Calculated properties

Q: What does r²SCANh give for skutterudite CoAs₃?
A: The formation energy is -0.3 eV/atom.